{"formula": "half-Heusler ZrNiGe", "sg": "F-43m", "xc": "PBEsol", "calculated density [g/cm³]": 7.494, "mean nearest-neighbour distance [Å]": 2.521, "cell parameter a [Å]": 5.821, "⟨d_NN⟩ (Zr site, 4-fold coordination) [Å]": 2.521}
{"formula": "Zr3MoC4", "sg": "C2/m", "xc": "r2SCAN", "calculated density [g/cm³]": 7.08, "cohesive energy E_c [eV per atom]": 7.37, "total density of states (TDOS) at E_F [per eV per atom]": 0.35}
{"formula": "Th2AgAuIn2", "sg": "P63mc", "xc": "r2SCAN", "calculated density [g/cm³]": 10.39, "cohesive energy E_c [eV per atom]": 4.34, "total density of states (TDOS) at E_F [per eV per atom]": 0.09}
{"formula": "PbCl2-type CaCl2", "xc": "r2SCAN+rVV10", "calculated density [g/cm³]": 2.72, "E_compound − E_competing phases [meV per atom]": 33, "cohesive energy E_c [eV per atom]": 4.39, "experiment": "CaCl2 (Pnnm): density = 2.15 g/cm³ (given as specific gravity), cohesive energy = 4.23 eV per atom"}
{"formula": "Fe1 Mg1 P1", "sg": "#189", "xc": "r2SCAN", "calculated density [g/cm³]": 4.35, "E_compound − E_competing phases [meV per atom]": 159, "cohesive energy E_c [eV per atom]": 3.67}
{"formula": "P2O2ClF3", "sg": "P21", "xc": "r2SCAN+rVV10", "calculated density [g/cm³]": 2.30, "E_compound − E_competing phases [meV per atom]": 54, "cohesive energy E_c [eV per atom]": 4.24}
{"formula": "As1 Se3 Sn4", "sg": "#166", "xc": "r2SCAN", "calculated density [g/cm³]": 6.23, "cohesive energy E_c [eV per atom]": 3.23, "total density of states (TDOS) at E_F [per eV per atom]": 0.372}
{"formula": "Mn1 O5 V2", "sg": "#63", "xc": "r2SCAN+U", "calculated density [g/cm³]": 4.30}
{"formula": "Ga3 N4 Si2 Ta1", "sg": "#187", "xc": "r2SCAN+rVV10", "calculated density [g/cm³]": 6.31, "E_compound − E_competing phases [meV per atom]": 160, "cohesive energy E_c [eV per atom]": 5.43, "total density of states (TDOS) at E_F [per eV per atom]": 0.27}
{"formula": "Ba1 Na1 Pd1 S7", "sg": "#12", "case": "spin polarization neglected", "xc": "r2SCAN+rVV10", "calculated density [g/cm³]": 3.48, "cohesive energy E_c [eV per atom]": 3.73}
{"formula": "Sc1 Si3 Zr2", "sg": "#63", "xc": "PBE", "calculated density [g/cm³]": 4.84, "E_compound − E_competing phases [meV per atom]": 8, "cohesive energy E_c [eV per atom]": 5.93, "total density of states (TDOS) at E_F [per eV per atom]": 0.49}
{"formula": "Tl2O", "sg": "Fm-3m", "xc": "PBE", "calculated density [g/cm³]": 9.77, "E_compound − E_competing phases [meV per atom]": 325, "cohesive energy E_c [eV per atom]": 2.62, "total density of states (TDOS) at E_F [per eV per atom]": 0.16, "experiment": "Tl2O (R-3m): cohesive energy = 2.69 eV per atom (heats of formation); Tl2O (rhombohedral, R-3m): density = 10.36 g/cm³"}
{"formula": "Cd1 S2 Zn1", "sg": "#122", "xc": "r2SCAN+rVV10", "calculated density [g/cm³]": 4.57, "E_compound − E_competing phases [meV per atom]": 7, "cohesive energy E_c [eV per atom]": 3.16}
{"formula": "Cl2 O3 Po1 Zn2", "sg": "#33", "xc": "r2SCAN+rVV10", "calculated density [g/cm³]": 5.46, "cohesive energy E_c [eV per atom]": 3.46}
{"formula": "LiRuAs", "sg": "P4/nmm", "xc": "r2SCAN+rVV10", "calculated density [g/cm³]": 6.25, "E_compound − E_competing phases [meV per atom]": -41, "cohesive energy E_c [eV per atom]": 4.35, "total density of states (TDOS) at E_F [per eV per atom]": 0.31}
{"formula": "Ac2 In4 Ir1 Tl4", "sg": "#123", "xc": "r2SCAN", "calculated density [g/cm³]": 10.55, "E_compound − E_competing phases [meV per atom]": 5, "cohesive energy E_c [eV per atom]": 3.33, "total density of states (TDOS) at E_F [per eV per atom]": 0.38}